## Ca₃Al₄Zn₂ (P-62m), at the lattice parameters of Ca₃Al₄Sn₂
r2SCAN meta-GGA results
electrical resistivity at 300 K: 28.5 μΩ·cm

## Mg₃AuAg₂ (P4/mmm)
HSE06 hybrid DFT results
frequency of the lowest Γ-point optical mode (negative values denote imaginary frequencies): 65.83 cm-1

## MgRu₂Al₃ (P4/mmm)
r2SCAN meta-GGA results
frequency of the lowest Γ-point optical mode (negative values denote imaginary frequencies): 117.8 cm-1

## LaNiZnN (P4/nmm)
r2SCAN meta-GGA results
magnitude of the Ni quadrupole coupling constant: 4.96 MHz
highest-frequency Ni NQR line: 2.48 MHz
electric field gradient Vzz at Zn: 2.50 ×10²¹ V/m²
asymmetry parameter η of the Zn EFG tensor: 0.00
magnitude of the Zn quadrupole coupling constant: 7.37 MHz
highest-frequency Zn NQR line: 2.21 MHz